1. TiSnS4 [C2/m]: HSE06 + spin-orbit coupling electron mass in the lightest direction 0.26 m_e, electron mass in the heaviest direction 3.9 m_e, electron density of states mass 1.2 m_e, effective density of conduction states at 300 K 3.1e+19 per cm³, hole mass 0.74 m_e, hole mass in the lightest direction 0.30 m_e